Computed values

Calculations on p-type transport in ScPtP (Pnma) with HSE06 + spin-orbit coupling yield a maximum S²σ/τ at 300 K of 1.6 ×10¹⁰ W/(m K² s), a maximum S²σ/τ at 600 K of 5.1 ×10¹⁰ W/(m K² s) and a maximum S²σ/τ at 900 K of 9.9 ×10¹⁰ W/(m K² s). Calculations on negative charge carriers (e⁻) in AuInS2 (P6_3/mmc) with HSE06 + spin-orbit coupling yield a maximum S²σ/τ at 300 K for abs(S) ≥ 100 μV/K of 2.4 ×10¹⁰ W/(m K² s) and a maximum S²σ/τ at 600 K for abs(S) ≥ 100 μV/K of 21 ×10¹⁰ W/(m K² s). Calculations on negative charge carriers (e⁻) in SrGa2Se4 (Cccm) with HSE06 + spin-orbit coupling yield a maximum S²σ/τ at 300 K of 4.4 ×10¹⁰ W/(m K² s), a maximum S²σ/τ at 600 K of 14 ×10¹⁰ W/(m K² s) and a maximum S²σ/τ at 900 K of 24 ×10¹⁰ W/(m K² s). With r²SCAN + spin-orbit coupling, we obtain for electrons in Ag3(SeO4)F (P-43m) (remark: The undoped crystal's own electrons and holes change the coefficient by 10 μV/K or more up to 10¹⁸ per cm³ at 600 K and up to 10¹⁹ at 900 K, and the second set's often at heavier doping and lower temperature too. Those values hang on the gap, and on giving electrons and holes the same relaxation time. r2SCAN usually makes a gap too narrow. HSE06 gives these bands a gap of 1.97 eV) a maximum S²σ/τ at 300 K of 2.4 ×10¹⁰ W/(m K² s), a maximum S²σ/τ at 600 K of 6.7 ×10¹⁰ W/(m K² s) and a maximum S²σ/τ at 900 K of 12 ×10¹⁰ W/(m K² s). With r²SCAN + spin-orbit coupling, we obtain for negative charge carriers (e⁻) in alpha-quartz BeF2 a maximum S²σ/τ at 300 K of 3.4 ×10¹⁰ W/(m K² s), a maximum S²σ/τ at 600 K of 9.5 ×10¹⁰ W/(m K² s) and a maximum S²σ/τ at 900 K of 17 ×10¹⁰ W/(m K² s). Calculations on negative charge carriers (e⁻) in MgCu2-type BaPd2 with HSE06 + spin-orbit coupling yield a maximum S²σ/τ at 300 K of 11 ×10¹⁰ W/(m K² s), a maximum S²σ/τ at 600 K of 34 ×10¹⁰ W/(m K² s) and a maximum S²σ/τ at 900 K of 49 ×10¹⁰ W/(m K² s). Calculations on p-type transport in AgPb2Br5 (C2/c) with r²SCAN + spin-orbit coupling yield a maximum S²σ/τ at 300 K of 7.0 ×10¹⁰ W/(m K² s), a maximum S²σ/τ at 600 K of 13 ×10¹⁰ W/(m K² s) and a maximum S²σ/τ at 900 K of 17 ×10¹⁰ W/(m K² s). With r²SCAN + spin-orbit coupling, we obtain for negative charge carriers (e⁻) in Mg2SnGeN4 (Pmn2_1) a maximum S²σ/τ at 300 K of 1.8 ×10¹⁰ W/(m K² s), a maximum S²σ/τ at 600 K of 5.0 ×10¹⁰ W/(m K² s) and a maximum S²σ/τ at 900 K of 9.1 ×10¹⁰ W/(m K² s). Calculations on p-type transport in KTmS2 (R-3m) with r²SCAN + spin-orbit coupling yield a maximum S²σ/τ at 300 K of 8.2 ×10¹⁰ W/(m K² s), a maximum S²σ/τ at 600 K of 21 ×10¹⁰ W/(m K² s) and a maximum S²σ/τ at 900 K of 38 ×10¹⁰ W/(m K² s). With HSE06 + spin-orbit coupling, we obtain for p-type transport in Ba2SrSeO6 (Fm-3m) a maximum S²σ/τ at 300 K of 34 ×10¹⁰ W/(m K² s), a maximum S²σ/τ at 600 K of 51 ×10¹⁰ W/(m K² s) and a maximum S²σ/τ at 900 K of 57 ×10¹⁰ W/(m K² s). Calculations on electrons in Cu2SiO3 (Imm2) with HSE06 + spin-orbit coupling yield a maximum S²σ/τ at 300 K of 3.2 ×10¹⁰ W/(m K² s), a maximum S²σ/τ at 600 K of 8.7 ×10¹⁰ W/(m K² s) and a maximum S²σ/τ at 900 K of 16 ×10¹⁰ W/(m K² s). Calculations on p-type transport in CdZnTeSe (I2_12_12_1) with HSE06 + spin-orbit coupling yield a maximum S²σ/τ at 300 K for abs(S) ≥ 100 μV/K of 5.6 ×10¹⁰ W/(m K² s). With r²SCAN + spin-orbit coupling, we obtain for p-type transport in CuAs3O8 (C2/m) (remark: The undoped crystal's own electrons and holes change the coefficient by 10 μV/K or more up to 10²⁰ per cm³ at 300 K, up to 10²¹ at 600 K and up to 10²¹ at 900 K, and the second set's often at heavier doping and lower temperature too. Those values, of which some even have their sign reversed, hang on the gap, and on giving electrons and holes the same relaxation time. r2SCAN usually makes a gap too narrow. HSE06 gives these bands a gap of 0.96 eV; The holes are so heavy that they may hop rather than move in bands, which the calculation assumes) a maximum S²σ/τ at 300 K of 16 ×10¹⁰ W/(m K² s) and a maximum S²σ/τ at 600 K of 7.4 ×10¹⁰ W/(m K² s). With HSE06 hybrid DFT, we obtain for negative charge carriers (e⁻) in TbAuSn (P6_3mc) a maximum S²σ/τ at 300 K of 4.3 ×10¹⁰ W/(m K² s), a maximum S²σ/τ at 600 K of 13 ×10¹⁰ W/(m K² s) and a maximum S²σ/τ at 900 K of 21 ×10¹⁰ W/(m K² s). With r²SCAN + spin-orbit coupling, we obtain for holes in C14H26N2O12Zn (P-1) (remark: The holes are so heavy that they may hop rather than move in bands, which the calculation assumes) a maximum S²σ/τ at 300 K of 1.7 ×10¹⁰ W/(m K² s), a maximum S²σ/τ at 600 K of 1.0 ×10¹⁰ W/(m K² s) and a maximum S²σ/τ at 900 K of 0.84 ×10¹⁰ W/(m K² s). With HSE06 + spin-orbit coupling, we obtain for p-type transport in ScInO3 (R-3) a maximum S²σ/τ at 300 K of 43 ×10¹⁰ W/(m K² s), a maximum S²σ/τ at 600 K of 55 ×10¹⁰ W/(m K² s) and a maximum S²σ/τ at 900 K of 56 ×10¹⁰ W/(m K² s).